Calculated properties

Q: What does HSE06 give for PuH2 (Fm-3m)?
A: The theoretical bandgap is 0.00 eV.

Q: What does r²SCAN give for cotunnite-type SrH2 (Pnma)?
A: The minimum strontium–hydrogen bond distance d_min is 2.42 Å.

Task: estimate the r²SCAN result for the Va_Ni^0 defect in Nb7Ni6 mu phase (in the nickel-rich limit).
Answer: defect formation energy 2.44 eV

Task: estimate the PBE result for Mo2N (I41/amd).
Answer: elastic tensor component C33 380 GPa, elastic tensor component C44 50.2 GPa and elastic tensor component C66 149 GPa

Q: What does G0W0@HSE06 give for KNa13LaTcSi4O20 (I-4, tetragonal) (start: HSE06)?
A: The minimum direct G0W0 band gap (HSE06 starting point) is 4.28 eV and the smallest vertical gap relative to the band gap Eg, both from HSE06-based G₀W₀ is 0.00 eV.

Q: What does r²SCAN give for 2H-LiNbS2 (P63/mmc, hexagonal)?
A: The lattice thermal conductivity along the a axis at 300 K from the Boltzmann transport equation with r2SCAN is 19.27 W/m-K, the κph(300 K) parallel to b from the Peierls–Boltzmann equation at the r²SCAN level is 19.27 W/m-K, the c-axis κ_lat at 300 K from first-principles Boltzmann transport (r²SCAN) is 2.58 W/m-K, the mean free path above which phonons carry half of the heat at 300 K (Boltzmann transport, r²SCAN) is 32.3 nm, the directionally averaged lattice thermal conductivity κl at 300 K for a monoisotopic composition (Peierls–Boltzmann equation, r2SCAN) is 13.85 W/m-K and the 4ph scattering rate Γ_4ph normalised by the total rate for heat-carrying modes at 300 K (BTE with r2SCAN force constants) is 8.0 %.

Task: estimate the r²SCAN result for a (010)-oriented surface of La3Co2Ga3 (C2/m, monoclinic) (10.9 Å thin film).
Answer: theoretical bandgap 0.00 eV

Task: estimate the HSE06 result for the Ga_Al-C_Al complex in α-Al2O3 (remark: C_Al–Ga_Al(-5) can rearrange into a lower defect; C_Al–Ga_Al(-5) has rearranged away from the named sites; the host may rearrange around C_Al–Ga_Al(-5); some electrons of C_Al–Ga_Al(-5) may be the host's own; C_Al–Ga_Al(-5) may not be converged).
Answer: net magnetic moment of the defect with charge -5 0 μ_B

Task: estimate the r²SCAN result for HfZr2Ni2Pd2Sb4 (Pm, monoclinic).
Answer: elastic tensor component C11 145 GPa, elastic tensor component C12 87.2 GPa, elastic tensor component C13 79.3 GPa, elastic tensor component C22 154 GPa, elastic tensor component C23 100 GPa and elastic tensor component C33 207 GPa

Q: What does r²SCAN give for La2Pd5Si2 (P4/mmm, tetragonal)?
A: The density of states at the Fermi level is 0.45 per eV per atom.

Q: What does r²SCAN give for ScRh6GeP3 (P-6, hexagonal)?
A: The enthalpy of formation is -0.91 eV atom⁻¹.

Task: estimate the r²SCAN result for Mg2B25 (P-4n2).
Answer: bulk modulus K 204 GPa

Q: What does r²SCAN give for SrCoGa4 (Pmma)?
A: The interband contribution to ε2 at 0.5 eV is 27, the interband contribution to ε2 at 0.75 eV is 20, the interband contribution to ε2 at 1 eV is 20, the interband contribution to ε2 at 1.25 eV is 29, the interband contribution to ε2 at 1.5 eV is 34 and the interband contribution to ε2 at 2 eV is 26.

Q: What does HSE06 give for InCmCl6 (C2, monoclinic)?
A: The theoretical smallest direct gap is 4.64 eV and the theoretical Eg (with SOC) is 4.34 eV.

Q: What does r²SCAN0 give for GaRhF6 (R-3, rhombohedral)?
A: The theoretical bandgap is 5.47 eV.

Q: What does r²SCAN give for LuPdGe (Imm2)?
A: The volume is 18.5 A^3/atom.

Task: estimate the r²SCAN result for Nb8Fe2PdSb4 (I-42m).
Answer: density of states at the Fermi level 0.39 per eV per atom

Task: estimate the r²SCAN result for LaZn2As2 (P-3m1, trigonal).
Answer: partial DOS of La 5d states at EF per eV and La atom 0.86, partial DOS of La 4f states at EF per eV and La atom 0.13, partial DOS of Zn 3d states at EF per eV and Zn atom 0.009, partial DOS of As 4s states at EF per eV and As atom 0.020 and partial DOS of As 4p states at EF per eV and As atom 0.15

Q: What does r²SCAN give for Y6MgS8 (Fm-3m, cubic)?
A: The Vzz(Y) is -1.08 ×10²¹ V/m², the ηQ(Y) is 0.22 and the Vzz(Mg) is 0.00 ×10²¹ V/m².

Q: What does r²SCAN+U give for MnMoF5 (C2/c, monoclinic)?
A: The volume magnetization μ0M is 0.23 T.

Q: What does r²SCAN+rVV10 give for non-crystalline Hf-Al-Sr-O-N (cation ratio Hf:Al:Sr = 54:23:23, N/(N+O) = 0.5) (remark: a learned potential made the glass)?
A: The specific heat capacity in the harmonic approximation at 100 K is 0.135 J/g·K, the specific heat capacity in the harmonic approximation at 150 K is 0.195 J/g·K, the specific heat capacity in the harmonic approximation at 200 K is 0.242 J/g·K, the specific heat capacity in the harmonic approximation at 250 K is 0.278 J/g·K, the specific heat capacity in the harmonic approximation at 300 K is 0.305 J/g·K and the specific heat capacity in the harmonic approximation at 400 K is 0.341 J/g·K.

Q: What does r²SCAN give for Ca2Ta2O7 (Fd-3m, cubic) (-1.5% [111] uniaxial strain) (remark: without LO-TO splitting)?
A: The highest-frequency Γ mode without LO–TO splitting is 934 cm-1.

Q: What does PBEsol give for Mg2CdZn3Te6 (P3m1, trigonal)?
A: The volume is 30.7 A^3/atom.

Task: estimate the r²SCAN result for CuBSeS (Cc).
Answer: Cu rms displacement from equilibrium along a, ⟨u_a²⟩^(1/2), at 298 K 0.096 Å, rms displacement of Cu along the b axis at 298 K 0.098 Å, Cu c-axis RMS displacement at 298 K 0.099 Å, B rms displacement from equilibrium along a, ⟨u_a²⟩^(1/2), at 298 K 0.078 Å, rms displacement of B along the b axis at 298 K 0.079 Å and B c-axis RMS displacement at 298 K 0.077 Å